| Formula | Space group | Method | Result | measured |
|---|---|---|---|---|
| K3Tb(PO4)2 | P2_1/m, #11 | DFT-r2SCAN | G 34.0 GPa; Young's modulus 86.0 GPa; transverse contraction ratio 0.27; mass density 3.98 g cm⁻³; bulk modulus 59.2 GPa; universal elastic anisotropy index 0.43 | - |
| Sc6RuBi2 | P-62m | DFT-r2SCAN | G 39.5 GPa; Young's modulus 101 GPa; transverse contraction ratio 0.27; mass density 6.28 g cm⁻³; bulk modulus 74.1 GPa; universal elastic anisotropy index 0.26 | - |
| Bi6SnSe10 | R-3m, #166 | r2SCAN+rVV10 | G 21.4 GPa; Young's modulus 53.3 GPa; transverse contraction ratio 0.25; mass density 7.34 g cm⁻³; bulk modulus 32.5 GPa; universal elastic anisotropy index 1.5 | - |
| Zr3CoNiPdAl3 | P-6, #174 | DFT-r2SCAN | G 65.3 GPa; Young's modulus 170 GPa; transverse contraction ratio 0.30; mass density 6.52 g cm⁻³; bulk modulus 145 GPa; universal elastic anisotropy index 1.3 | - |
| Cr2TiO5 | Cmcm, #63 | r2SCAN+U | G 94.0 GPa; Young's modulus 242 GPa; transverse contraction ratio 0.29; mass density 4.35 g cm⁻³; bulk modulus 189 GPa; universal elastic anisotropy index 0.82 | - |
| gray As | R-3m | DFT (LDA) | G 42 GPa; Young's modulus 103 GPa | Young's modulus = 75.8 GPa |
| aluminium oxide | P-31c, #163 | DFT-r2SCAN | G 140 GPa; Young's modulus 344 GPa; transverse contraction ratio 0.23; mass density 3.78 g cm⁻³; bulk modulus 206 GPa; universal elastic anisotropy index 0.52 | Al2O3 (corundum, R-3c): shear modulus = 163 GPa (polycrystal, 298 K); Al2O3 (hexagonal close-packed oxygen (corundum), R-3c): density = 3.96 g/cm³; Al2O3 (phase not stated): Young's modulus = 400 GPa (fiber), Poisson's ratio = 0.22 (ceramic, 99.5% pure), bulk modulus = 239 GPa |
| Ta3W2Mo | Cmmm, #65 | DFT-r2SCAN | G 75.1 GPa; Young's modulus 205 GPa; transverse contraction ratio 0.36; mass density 16.6 g cm⁻³; bulk modulus 251 GPa; universal elastic anisotropy index 0.22 | - |
| CsDyBeTe3 | Cmcm, #63 | r2SCAN+rVV10 | G 14 GPa; Young's modulus 35 GPa | - |
| Mn4FeZnN2 | P-6m2 | DFT-r2SCAN | G 86.9 GPa; Young's modulus 205 GPa; transverse contraction ratio 0.18; mass density 6.74 g cm⁻³; bulk modulus 107 GPa; universal elastic anisotropy index 0.01 | - |
| Sr6Ga5 | Immm | DFT-r2SCAN | G 17.5 GPa; Young's modulus 43.3 GPa; transverse contraction ratio 0.24; mass density 4.12 g cm⁻³; bulk modulus 27.4 GPa | - |
| V3Cr3Ge2 | R32 | DFT-r2SCAN | G 125 GPa; Young's modulus 276 GPa; transverse contraction ratio 0.10; mass density 7.51 g cm⁻³; bulk modulus 115 GPa; universal elastic anisotropy index 0.10 | - |
| CaMgPdGa2 | Imm2 | DFT-r2SCAN | G 20.4 GPa; Young's modulus 55.6 GPa; transverse contraction ratio 0.36; mass density 5.10 g cm⁻³; bulk modulus 65.4 GPa; universal elastic anisotropy index 0.74 | - |
| Ca4GeN4 | P2_1/c, #14 | DFT-r2SCAN | G 53 GPa; Young's modulus 134 GPa | - |
| Tl2Ti2O7 | Fd-3m, #227 | DFT-r2SCAN | G 41 GPa; Young's modulus 114 GPa | - |
| YCuSc4S8 | R3m, #160 | DFT-r2SCAN | G 27.6 GPa; Young's modulus 73.8 GPa; transverse contraction ratio 0.34; mass density 3.20 g cm⁻³; bulk modulus 74.9 GPa; universal elastic anisotropy index 0.31 | - |
| YRu2Ge2 | I4/mmm, #139 | DFT-r2SCAN | G 67.2 GPa; Young's modulus 175 GPa; transverse contraction ratio 0.30; mass density 8.21 g cm⁻³; bulk modulus 147 GPa; universal elastic anisotropy index 0.16 | - |
| LaPdGe3 | I4mm, #107 | DFT-r2SCAN | G 40.0 GPa; Young's modulus 105 GPa; transverse contraction ratio 0.32; mass density 7.58 g cm⁻³; bulk modulus 96.4 GPa; universal elastic anisotropy index 0.05 | - |
| Zr2Rh2In3 | C2/m, #12 | DFT-r2SCAN | G 38.0 GPa; Young's modulus 102 GPa; transverse contraction ratio 0.35; mass density 8.74 g cm⁻³; bulk modulus 106 GPa; universal elastic anisotropy index 2.0 | - |
| NiAlW2O8 | P2, #3 | r2SCAN+U | G 94 GPa; Young's modulus 245 GPa | - |
| CuZrTiO5 | P2_12_12_1, #19 | DFT-r2SCAN | G 66.2 GPa; Young's modulus 174 GPa; transverse contraction ratio 0.31; mass density 5.30 g cm⁻³; bulk modulus 154 GPa; universal elastic anisotropy index 0.50 | - |
| plutonium(III) phosphate | P2_1/c, #14 | DFT-r2SCAN | G 58.4 GPa; Young's modulus 151 GPa; transverse contraction ratio 0.29; mass density 7.62 g cm⁻³; bulk modulus 116 GPa; universal elastic anisotropy index 0.51 | density = 7.55 g/cm³ (monoclinic) |
| MgMnRh2 | Fm-3m, #225 | DFT-r2SCAN | G 79.1 GPa; Young's modulus 202 GPa; transverse contraction ratio 0.28; mass density 8.33 g cm⁻³; bulk modulus 152 GPa; universal elastic anisotropy index 0.53 | - |
| Y2PdS | Cmcm | DFT-r2SCAN | G 43.8 GPa; Young's modulus 113 GPa; transverse contraction ratio 0.30; mass density 5.97 g cm⁻³; bulk modulus 92.0 GPa; universal elastic anisotropy index 0.81 | - |
| Ti2NiPdSn2 | Pm, #6 | DFT-r2SCAN | G 62.8 GPa; Young's modulus 163 GPa; transverse contraction ratio 0.30; mass density 7.50 g cm⁻³; bulk modulus 134 GPa; universal elastic anisotropy index 0.03 | - |
| LaZnFeSnO6 | Pc | r2SCAN+U | G 58.8 GPa; Young's modulus 156 GPa; transverse contraction ratio 0.32; mass density 6.39 g cm⁻³; bulk modulus 137 GPa; universal elastic anisotropy index 0.81 | - |
| ScMn2Al5 | I4/mmm, #139 | DFT-r2SCAN | G 82.9 GPa; Young's modulus 188 GPa; transverse contraction ratio 0.13; mass density 3.89 g cm⁻³; bulk modulus 85.3 GPa; universal elastic anisotropy index 0.09 | - |
| La2FeC | Immm, #71 | r2SCAN+rVV10 | G 21.0 GPa; Young's modulus 54.5 GPa; transverse contraction ratio 0.30; mass density 5.65 g cm⁻³; bulk modulus 39.7 GPa; universal elastic anisotropy index 4.6 | - |
| GeSb4Te4 | P-3m1, #164 | r2SCAN+D4 | G 19 GPa; Young's modulus 46 GPa | - |
| Sr3BiN | P6_3/mmc, #194 | r2SCAN+rVV10 | G 18.0 GPa; Young's modulus 46.0 GPa; transverse contraction ratio 0.28; mass density 5.55 g cm⁻³; bulk modulus 34.3 GPa; universal elastic anisotropy index 3.9 | - |
| Hg2Cd2ZnTe5 | C2, #5 | r2SCAN+rVV10 | G 15 GPa; Young's modulus 41 GPa | - |
| C8H7NO4S | P-1 | r2SCAN+rVV10 | G 6.4 GPa; Young's modulus 16.8 GPa; transverse contraction ratio 0.32; mass density 1.72 g cm⁻³; bulk modulus 13.3 GPa; universal elastic anisotropy index 12 | - |